First-principles data

Cd$_2$(HF$_2$)(PF$_6$)F$_2$ (P$\bar{1}$) by r²SCAN -> energy separation between the two highest valence bands 0.04 eV
AlAsBr$_6$ (C2/m) by r²SCAN+rVV10 -> energy separation between the two highest valence bands 0.00 eV
NaSr3Br7 (Cmcm) by r²SCAN+rVV10 -> energy separation between the two highest valence bands 0.00 eV
InSBr (indium sulfide bromide) (P3m1) by r²SCAN+rVV10 -> energy separation between the two highest valence bands 0.05 eV
MgSeO$_4$ (magnesium selenate) (Cmcm) by r²SCAN -> energy separation between the two highest valence bands 0.15 eV
CsRbCd$_2$F$_6$ (P4/mmm) by r²SCAN -> energy separation between the two highest valence bands 0.00 eV
SrHf(AsO4)2 (P-3) by r²SCAN -> energy separation between the two highest valence bands 0.26 eV
Ga$_2$(HPO$_3$)$_3$ (gallium phosphite) (P6$_3$/m) by r²SCAN -> energy separation between the two highest valence bands 0.00 eV
K$_2$Al$_2$Sb$_2$O$_7$ (P$\bar{3}$m1) by r²SCAN -> energy separation between the two highest valence bands 0.26 eV
Tl$_2$S$_3$ (thallium(III) sulfide) (Cmc2$_1$) by r²SCAN+rVV10 -> energy separation between the two highest valence bands 0.00 eV
CH$_2$N$_5$Rb (Pnma) by r²SCAN+rVV10 -> energy separation between the two highest valence bands 0.00 eV
C8H6O4 (P21/c) by r²SCAN+rVV10 -> energy separation between the two highest valence bands 0.00 eV
C$_3$H$_{10}$NI (P2$_1$/m) by r²SCAN+rVV10 -> energy separation between the two highest valence bands 0.00 eV
KDy(SO$_4$)$_2$·H$_2$O (P2$_1$/c) by r²SCAN -> energy separation between the two highest valence bands 0.00 eV
PtGaS (P21) by r²SCAN -> energy separation between the two highest valence bands 0.45 eV
YCuTeS (R-3m) by r²SCAN -> energy separation between the two highest valence bands 0.00 eV
K$_2$Ag$_2$HfTe$_4$ (C222) by r²SCAN+rVV10 -> energy separation between the two highest valence bands 0.67 eV
Na3Sm2TmSe6 (C2/m) by r²SCAN+rVV10 -> energy separation between the two highest valence bands 0.00 eV
YAgTe$_2$ (P3m1) by r²SCAN+rVV10 -> energy separation between the two highest valence bands 0.00 eV
(NH$_4$)$_3$Al$_2$(PO$_4$)$_3$ (C2/c) by r²SCAN -> energy separation between the two highest valence bands 0.00 eV
TlGaAl$_2$Cl$_8$ (P$\bar{3}$m1) by r²SCAN+rVV10 -> energy separation between the two highest valence bands 0.43 eV
Ba2HfZrN4 (P4mm) by r²SCAN -> energy separation between the two highest valence bands 0.00 eV
C$_{12}$H$_8$N$_6$O$_2$S (C2/c) by r²SCAN+rVV10 -> energy separation between the two highest valence bands 0.00 eV
C2H6N6O2 (Cc) by r²SCAN+rVV10 -> energy separation between the two highest valence bands 0.00 eV
C$_{10}$H$_{16}$AgF$_6$N$_4$P (C2/c) by r²SCAN+rVV10 -> energy separation between the two highest valence bands 0.62 eV
Cu$_2$ZrTeSe$_2$ (C2/m) by r²SCAN -> energy separation between the two highest valence bands 0.19 eV
Mg$_2$Hg$_2$OF$_6$ (Fd$\bar{3}$m) by r²SCAN -> energy separation between the two highest valence bands 0.00 eV
CuGa$_2$AsSe$_2$ (I$\bar{4}$m2) by r²SCAN -> energy separation between the two highest valence bands 0.00 eV
CsRbBe$_2$As$_2$ (Cm) by r²SCAN+rVV10 -> energy separation between the two highest valence bands 0.35 eV
C$_{14}$H$_{16}$NiO$_2$P$_2$Se$_4$ (P$\bar{1}$) by r²SCAN+rVV10 -> energy separation between the two highest valence bands 0.02 eV
AlNb$_3$(AsO$_4$)$_6$ (R3) by r²SCAN -> energy separation between the two highest valence bands 0.00 eV
ZnGa$_4$As$_4$S (R3m) by r²SCAN -> energy separation between the two highest valence bands 0.00 eV